Computed values

Within DFT (r2SCAN), PdPtTaTi (P4mm) is found to have an elastic constant (C11) of 254 GPa, an elastic constant (C12) of 187 GPa, an elastic constant (C13) of 170 GPa, an elastic constant (C33) of 258 GPa, an elastic constant (C44) of 112 GPa and an elastic constant (C66) of 118 GPa.
Ge2La2Pd5 (P4/mmm) was studied in DFT (r2SCAN), where its elastic constant (C11) equals 143 GPa, its elastic constant (C12) equals 84.9 GPa, its elastic constant (C13) equals 98.9 GPa, its elastic constant (C33) equals 158 GPa, its elastic constant (C44) equals 48.9 GPa and its elastic constant (C66) equals 34.7 GPa.